DFT results

With r²SCAN+rVV10, we obtain for Ca2 Ga1 P1 Sb1 in No. 11 a gallium 4s occupation number per atom of 1.2, a DOS-weighted average of E − EF over occupied Ga 4s states of -7.27 eV, a gallium 4p occupation number per atom of 2.4, an antimony 5s occupation number per atom of 1.6, a DOS-weighted average of E − EF over occupied Sb 5s states of -9.45 eV and an antimony 5p occupation number per atom of 4.0.

Calculations on In2 Se4 Sn1 (201̄) in No. 12 (Se-terminated, with In, Se and Sn beneath) with r²SCAN+rVV10 yield a γ_surf of 0.36 J m-2.

With r²SCAN with HSE06 band edges, we obtain for the point defect Ag_Ba in Ag1 Au1 Ba4 O6 in No. 63 (8e (0.35, 0, 0)) an unpaired-spin count for q = 0 of 1, an unpaired-spin count for q = -1 of 0.00 and an unpaired-spin count for q = -3 of 0.00.

Calculations on the point defect V_P in Mg3 P8 Si6 in No. 212 (Wyckoff site 24e at 0.11, 0.14, 0.38, growth conditions giving the lowest defect formation energy) with r²SCAN with HSE06 band edges (remark: further charges may be stable) yield an E_form (EF at midgap) of 2.00 eV.

With HSE06 with spin–orbit coupling, we obtain for holes in Rh2TeO6 in P42/mnm a 300 K Seebeck coefficient when doped to 1e+18 carriers per cubic centimeter of 732 μV/K, a 300 K Seebeck coefficient when doped to 1e+19 carriers per cubic centimeter of 533 μV/K, a 300 K Seebeck coefficient when doped to 1e+20 carriers per cubic centimeter of 336 μV/K and a 300 K Seebeck coefficient when doped to 1e+21 carriers per cubic centimeter of 142 μV/K.

With r²SCAN+rVV10, we obtain for Ba1 S4 Y2 in No. 115 a bulk modulus K of 77 GPa.

With r2SCAN, we obtain for CsCl-type RuGa (100) (Ga-terminated, with Ru beneath) a WF of 3.31 eV.

Calculations on indium(I) chloride (InCl) in No. 225 with TASK yield an orientationally averaged effective hole mass (harmonic average) of 0.370 m₀.